orthorhombic SrMn6Ge6 [No. 65] by r²SCAN -> energy above the convex hull 128 meV/atom, cohesive energy per atom 3.59 eV per atom, density of states at the Fermi energy 0.52 per eV per atom, unenhanced Sommerfeld coefficient γ 16.0 mJ/(mol K²), density ρ 6.43 g/cm³
trigonal Ba2SnTe3 [No. 164] by r²SCAN+rVV10 -> Cv (T = 50 K) 99.6 J/(mol K), Cv (T = 100 K) 133.8 J/(mol K), Cv (T = 200 K) 145.2 J/(mol K), Cv (T = 298 K) 147.6 J/(mol K), Cv (T = 600 K) 149.4 J/(mol K), Cv (T = 1000 K) 149.4 J/(mol K)
chalcopyrite CuBS2 by r²SCAN -> orientation-averaged linear thermal expansion coefficient α_L(300 K) 8.150 ×10⁻⁶ K⁻¹, Grüneisen constant γ at 300 K 1.294, constant-pressure heat capacity at 300 K 78.80 J/(mol K), entropy at 298.15 K 81.60 J/(mol K)
cubic Co2Pd3 [No. 213], double counting: fixed, bands: pbesol, kelvin: 600 by PBEsol+DMFT at 600 K with a fixed double counting -> minimum of the magnetic-ion character at the VBM and at the CBM (DMFT, 0 if gapless or if the gap is set by a wide band) 0.00 %, electronic heat capacity coefficient by DMFT 142.0 mJ/(mol K²)